Simulation summary

crystal & space group & functional & result \\
\hline
InRu$_2$O$_6$ & P-3m1 & DFT (r2SCAN) & unit cell volume (Z = 3) 325.6 Å³; volume per atom 12.06 Å³ \\
UCuSb$_2$ & P4/nmm & DFT (r2SCAN) & unit-cell volume (Z = 2) 184.5 Å³ \\